Calculated properties

compound  space group  theory  result
Nb2GeSiSb2  P-4m2  r2SCAN  density of states at the Fermi level with spin-orbit coupling 0.17 per eV per atom
V5Ir4Pt  P4/mmm  r2SCAN  density of states at the Fermi level with spin-orbit coupling 1.00 per eV per atom; cohesive energy including spin-orbit coupling 5.96 eV per atom
bismuth antimonide  R-3m  r2SCAN+rVV10  density of states at the Fermi level with spin-orbit coupling 0.06 per eV per atom
Ta2MoAu  P4/mmm  r2SCAN  density of states at the Fermi level with spin-orbit coupling 0.70 per eV per atom
BiMgPtO6  P42nm  r2SCAN  density of states at the Fermi level with spin-orbit coupling 0.20 per eV per atom
Y2Ir3PtGe4  P-4m2  r2SCAN  density of states at the Fermi level with spin-orbit coupling 0.36 per eV per atom
Hf2Co21B6  Fm-3m  r2SCAN  density of states at the Fermi level with spin-orbit coupling 0.93 per eV per atom; cohesive energy including spin-orbit coupling 5.27 eV per atom
Mg13Ir  C2/m  r2SCAN  density of states at the Fermi level with spin-orbit coupling 0.31 per eV per atom; cohesive energy including spin-orbit coupling 2.15 eV per atom
Pd2PtZn5  I4/mmm  r2SCAN  density of states at the Fermi level with spin-orbit coupling 0.27 per eV per atom
Tl2MnUTe4  P2/m  r2SCAN+rVV10  density of states at the Fermi level with spin-orbit coupling 0.25 per eV per atom
Y2Pt3GeSi4  P-4m2  r2SCAN  density of states at the Fermi level with spin-orbit coupling 0.27 per eV per atom
Au3InSb  Cmcm  r2SCAN  density of states at the Fermi level with spin-orbit coupling 0.28 per eV per atom
Ce2Y2CI5  C2/m  r2SCAN+rVV10  density of states at the Fermi level with spin-orbit coupling 0.40 per eV per atom
CoInSb  F-43m  r2SCAN  density of states at the Fermi level with spin-orbit coupling 0.57 per eV per atom
Y3Mg3Ir2Au  P-62m  r2SCAN  density of states at the Fermi level with spin-orbit coupling 0.56 per eV per atom
La4BiTe3  R-3m  r2SCAN+rVV10  density of states at the Fermi level with spin-orbit coupling 0.59 per eV per atom